Calculated properties

BiCu₆SbSe₈ (space group Amm2)
functional: OFR2
remark: doubtful: it includes the strain energy of another functional's geometry
mixing energy relative to Cu₃SbSe₄ and Cu₃BiSe₄ in the Pmm2 structure: -0.525 meV atom⁻¹